Computed values

Crystal; Symmetry; Method; Average electron effective mass [m_0]
Li4SnS4; I-42m; TASK; 1.33